{"formula": "Rb5Fe3O6", "sg": "I-42d", "xc": "r²SCAN+U and HSE06", "frequency of the highest polar LO mode [cm-1]": 722}
{"formula": "In3N2Sb", "sg": "No. 157", "xc": "PET-OMAD-S (machine-learned potential)", "lowest ω_opt(Γ) (< 0 if imaginary) [cm-1]": 52.12}
{"formula": "Ni2PdSe4", "sg": "No. 227", "xc": "HSE06", "max abs(m) in Ni atomic spheres [μB]": 0.87, "max abs(m) in Pd atomic spheres [μB]": 0.37, "max abs(m) in Se atomic spheres [μB]": 0.13}
{"formula": "RhPt3Si2", "sg": "P-4m2", "case": "(101) surface", "xc": "r²SCAN", "surface energy γ [J m⁻²]": 1.72}